DFT results

orthorhombic AgNiSbS₃ (#19) by r²SCAN => hole mass (along c) 1.1 m_e, hole mass (along a) 2.0 m_e, hole mass (along b) 2.1 m_e
orthorhombic NaZnF₃ (#62), at 300 K by r²SCAN => lattice thermal conductivity within one 100 nm grain (a) 2.0 W/(m K), lattice thermal conductivity within one 100 nm grain (b) 2.2 W/(m K), lattice thermal conductivity within one 100 nm grain (c) 2.1 W/(m K)
AuBe5-type ZrNi₅ by r²SCAN => plasma frequency 2.67 eV, rms Fermi velocity 2.14 ×10⁵ m/s, resistivity times mean free path 18.6 ×10⁻¹⁶ Ω m², spin polarisation of current 17 %
triclinic C₁₂H₁₆Cl₄N₂O₆Pt (#2) by r2SCAN+rVV10 => electrons per atom (filled shells, N 2p) 2.9, band centre from the valence band top (filled shells, N 2p) -7.09 eV, electrons per atom (filled shells, H 1s) 0.5, band centre from the valence band top (filled shells, H 1s) -7.30 eV, electrons per atom (filled shells, Pt 5d) 8.6, band centre from the valence band top (filled shells, Pt 5d) -1.50 eV
orthorhombic W₂Mo₄Co₃Ru (#38) by HSE => magnetic moment 0.5 μB/atom
Ir3In2Al (P4/mmm) by PET-OMAD-S (machine-learned potential) (remark: without LO-TO splitting) => highest zone-center phonon 352 cm-1
α-In(IO₃)₃ by r²SCAN => mean on site force constant (In) 269 N/m, mean on site force constant (I) 606 N/m, mean on site force constant (O) 223 N/m
MgPd8 (I4/mmm) by r²SCAN => elastic constant (C11) 255 GPa, elastic constant (C12) 97.7 GPa, elastic constant (C13) 150 GPa, elastic constant (C33) 206 GPa, elastic constant (C44) 80.2 GPa, elastic constant (C66) 29.0 GPa
rhombohedral Al₈C₃N₄ (#166), at 600 K by r²SCAN => frequency below which heat is carried (50%) 174 cm-1, frequency below which heat is carried (90%) 373 cm-1
monoclinic KGd(CO₃)₂ (#15) by r²SCAN => isochoric specific heat at 298 K 0.514 J/(g K)
Ca2Hf3S8 (C2/m), at 600 K by r²SCAN => lattice thermal conductivity 1.8 W/(m K), isotopically pure lattice thermal conductivity 1.8 W/(m K), lattice thermal conductivity in 100 nm grains 1.3 W/(m K), lattice thermal diffusivity 1.1 mm²/s, isochoric heat capacity 1.68 MJ/(m³ K), heat capacity weighted anharmonic linewidth percent of frequency 4.9
orthorhombic BaCdO₂ (#62) by r²SCAN => vibrational free energy (50 K) 39 meV/atom, vibrational free energy (100 K) 35 meV/atom, vibrational free energy (200 K) 19 meV/atom, vibrational free energy (298 K) -8 meV/atom, vibrational free energy (600 K) -131 meV/atom, vibrational free energy (1000 K) -353 meV/atom
Ir2Ge3 (R-3c) by r²SCAN => colour CIELAB (L*) 74, colour CIELAB (a*) 0.00, colour CIELAB (b*) 0.00
orthorhombic Ti₄SiN₂ (#63) by r²SCAN => bulk modulus 206 GPa
1T-ZrS2 (P-3m1) by r²SCAN => rms displacement along one axis (S, 0 K) 5.0 pm, rms displacement along one axis (S, 300 K) 9.5 pm, rms displacement along one axis (Zr, 0 K) 4.2 pm, rms displacement along one axis (Zr, 300 K) 10.2 pm
BaCuO2 (P3121), neutral Ba vacancy, 36-atom cell, from the pure elements by r²SCAN => formation energy 6.1 eV